Calculated properties

YCuOSe (P4/nmm), Mg on Cu's site by r²SCAN with HSE06 band edges (remark: further charges may be stable) → zero-phonon line energy E_ZPL for capture of a hole by the defect with charge -1 2.15 eV, Franck-Condon shift dFC for capture of a hole by a center of charge -1 0.50 eV, mean energy of the phonons coupled to hole capture by a centre of charge -1 25 meV, lower bound on the Huang–Rhys factor S for hole capture in charge state -1 20.3, classical energy barrier for hole capture by multiphonon emission at charge -1 1.36 eV, Eem (radiative h⁺ capture, initial charge -1) 1.65 eV
Hf3Ni2Rh2As4 (Pm) by r2SCAN meta-GGA → shortest Ni–As bond length 2.32 angstrom, shortest Rh–As bond length 2.45 angstrom, shortest Hf–As bond length 2.60 angstrom
Hg-1212 (Ba2CaCu2HgO6) by r²SCAN+U → calculated energy gap 0.9 eV
Nowotny–Juza LiCdAs by r2SCAN meta-GGA → rate of change of band-gap energy with temperature at 300 K -0.25 meV/K, zero-point motion correction to the bandgap -56 meV, ΔEg at 300 K relative to the static-lattice gap -103 meV, temperature-induced bandgap shift from 0 K to 300 K -47 meV, average ion-clamped dielectric constant 11.60
TiCu2 (P6/mmm) by r2SCAN meta-GGA → single-crystal elastic constant C11 280 GPa, single-crystal elastic constant C12 113 GPa, single-crystal elastic constant C13 82.0 GPa, single-crystal elastic constant C33 248 GPa, single-crystal elastic constant C44 41.7 GPa
Mg3BeS4 (R-3m) by optPBE-vdW → lowest zone-center optical phonon frequency (negative if imaginary) -226.6 cm-1
Mn2TaO5 (Cmcm) by r²SCAN+U (remark: has imaginary modes) → wavenumber of the most imaginary phonon mode -289 cm-1
TiW (Amm2) by r2SCAN meta-GGA → relative change in cell parameter a (%) for a relative volume change of 1% 0.32, axial strain εb (%) at a volume strain of 1% 0.34, percent change in lattice parameter c per 1% change in volume 0.34
Ta0.54Nb0.46O2.5 glass by r²SCAN+rVV10 (remark: a learned potential made the glass; the cells have voids) → high-frequency relative permittivity (ε∞) 4.18, static permittivity εs 22.3
GaCrSbO6 (P42nm) by HSE06 hybrid DFT → calculated minimum direct band gap 2.35 eV, calculated Eg^SOC 2.18 eV
CoCuAl4 (R-3m) by MACE-MPA-0 (machine-learned potential) → lowest zone-center optical phonon frequency (negative if imaginary) 102.0 cm-1
IrAsP (P21/c), electrons by HSE06 with spin–orbit coupling → Seebeck coefficient (1e+18 cm⁻³ doping, 600 K) -622 μV/K, Seebeck coefficient (1e+19 cm⁻³ doping, 600 K) -425 μV/K, Seebeck coefficient (1e+20 cm⁻³ doping, 600 K) -238 μV/K, Seebeck coefficient (1e+21 cm⁻³ doping, 600 K) -117 μV/K
Zr6Ta3Ir2Rh (Cmmm), +1.5% biaxial strain in the (100) plane by PET-OMAD-S (machine-learned potential) (remark: without LO-TO splitting) → highest-frequency Γ mode without LO–TO splitting 202 cm-1
La12Fe2In3 (I4/mmm) by r2SCAN meta-GGA → net magnetization 0.0 μ_B/atom
SrZnC2O6 (R-3) by r²SCAN+D3(BJ)-ATM → electron band mass 0.93 m_e
Na3AuIn2 (Fd-3m) by r2SCAN meta-GGA → ΔSC 0.092 meV, London magnetic penetration depth 90 nm, coherence length ξ 590 nm, electronic specific heat coefficient γ including electron-phonon enhancement 9.7 mJ/(K² mol of formula units), density of states at the Fermi level for both spins 0.46 per eV per atom, plasma frequency 2.7 eV
Mn5Fe2Ni3 (P4/mmm), (1 1 0) face, 4.0 Å film by PBEsol+DMFT → maximum PM-phase persistent d-shell moment 3.853 μ_B, largest instantaneous d-shell magnetic moment 3.945 μ_B
NaCrU2O8 (Cmmm) by r²SCAN+U → shortest U–O bond length 1.96 angstrom, shortest Cr–O bond length 2.01 angstrom, shortest Na–O bond length 2.17 angstrom
Ti2Sn (I4/mmm) by PET-OMAD-S (machine-learned potential) (remark: without LO-TO splitting) → highest-frequency Γ mode without LO–TO splitting 266 cm-1
CsPrTiS4 (P21/m) by r²SCAN+rVV10 → electron effective mass for density of states calculations 3.2 m_e, conduction band effective density of states Nc at 300 K 1.4e+20 cm^-3, spacing of the two lowest CBs 0.06 eV, effective mass (holes) 1.3 m_e, density-of-states mass md* for holes 2.9 m_e, VB effective density of states at 300 K 1.3e+20 cm^-3
NbOI2 (C2) by r²SCAN+rVV10 → root mean square displacement (RMSD) of I along the crystallographic a axis at 298 K 0.106 angstrom, u_rms(I) along b at 298 K 0.113 angstrom, square root of the c-axis mean-square displacement (MSD) of I at 298 K 0.099 angstrom
Eu2Zn(BO3)2 (C2/m) by HSE06 hybrid DFT → calculated minimum direct band gap 2.44 eV
Zr3S4 (Cmmm) by r2SCAN meta-GGA → imaginary part of the interband dielectric function at 0.5 eV 15, imaginary part of the interband dielectric function at 0.75 eV 13, imaginary part of the interband dielectric function at 1 eV 35, imaginary part of the interband dielectric function at 1.25 eV 23, imaginary part of the interband dielectric function at 1.5 eV 10, imaginary part of the interband dielectric function at 2 eV 4.4
Sr7NiGa16Te16Se16 (P2) by HSEsol → cell volume per atom 29 Å³/atom
LaW2B6 (Immm) by r2SCAN meta-GGA → DOS at the Fermi level (SOC included) 0.28 per eV per atom, cohesive energy per atom with spin-orbit coupling (SOC) 6.71 eV atom⁻¹
InSnGeTe3 (P3m1) by r2SCAN meta-GGA → bulk modulus 44 GPa
rhombohedral Sb2Te3 (R-3m) by r²SCAN+rVV10 → E_hull 0.0 meV atom⁻¹, cohesive energy of the solid 2.75 eV atom⁻¹, crystallographic density Dx 6.33 g cm⁻³, formation energy per atom including spin-orbit coupling -0.125 eV atom⁻¹ [measured: cohesive energy = 2.53 eV per atom (heats of formation), density = 6.49 g/cm³, formation enthalpy = -56.5 kJ/mol, or -0.117 eV/atom (rhombohedral, 298 K)]
Cu2BeGeTe4 (I-4), at 300 K by r²SCAN+rVV10 → phonon thermal conductivity 13 W/m·K, lattice thermal conductivity without isotope scattering 13 W/m·K, lattice contribution to the thermal conductivity with 100 nm grains 5.0 W/m·K, lattice thermal diffusivity (D_lat) 8.2 mm²/s, CV 1.53 MJ/(m³ K), anharmonic phonon linewidth as a percentage of phonon frequency (weighted by heat capacity) 0.94
Sn2Te (C2/m) by DFT (PBEsol) → average first-shell bond length around the Sn site 3.585 angstrom
MgReF6 (R-3) by r2SCAN meta-GGA → electron band mass 42.00 m_e
amorphous Hf59Y27Al9La5 oxynitride with 12% N by r2SCAN meta-GGA (remark: a learned potential made the glass) → ε(0) 19.945
Fe4Al3Si (P4/mmm) by r2SCAN meta-GGA → largest local spin moment inside an integration sphere 2.56 μ_B